* KLaCdTe3 in R3m: r2SCAN+rVV10 unit cell volume (hexagonal axes, 18 atoms) 670.1 Å³
* Ba2ZrTiO6 in P4mm: MACE-MPA-0 (machine-learned potential) unit cell volume (10 atoms) 144.7 Å³
* CeCuAl3 in Fmm2: MS-PBEl unit cell volume 376.4 Å³, number of formula units Z 4, volume per atom 18.82 Å³
* Mg3GeSe4 in I-42m: rMS-RPBEl unit cell volume 455.6 Å³, number of formula units Z 2
* angelellite (Fe4O11As2): r2SCAN+U unit cell volume 191.1 Å³, number of formula units Z 1, volume per atom 11.24 Å³
* CoNi2Rh in Pmm2: r2SCAN unit cell volume (Z = 1) 46.32 Å³, volume per atom 11.58 Å³
* tetragonal Sn2ZrHfSe8 in I-4m2: HSE06 unit cell volume 657.9 Å³, number of formula units Z 2, volume per atom 27.41 Å³
* rhombohedral Mo6Ti7 in R-3m: PBEsol unit cell volume (hexagonal axes, 39 atoms) 634.7 Å³
* FeIn2TiO6 in P-6m2: LDA unit cell volume (Z = 1) 112.2 Å³
* monoclinic MgBi2PbO8 in P2: r2SCAN unit cell volume (12 atoms) 154.3 Å³
* P in Pm-3m: r2SCAN+rVV10 unit cell volume (1 atom) 14.38 Å³
* cubic CaBr2 in Fm-3m: r2SCAN unit cell volume (Z = 4) 362.5 Å³
* cubic Y3SiN in Pm-3m: PET-OMat-S (machine-learned potential) unit cell volume (Z = 1) 103.4 Å³
* monoclinic CsLa2NaTe4 in P2/m: HSE06 unit cell volume 323.0 Å³, number of atoms in the cell 8
* monoclinic C8H14 in P21/c: r2SCAN+rVV10 unit cell volume 361.7 Å³, number of formula units Z 2, volume per atom 8.220 Å³
* monoclinic AlInO3 in C2/m: rSCAN unit cell volume 216.6 Å³, number of formula units Z 4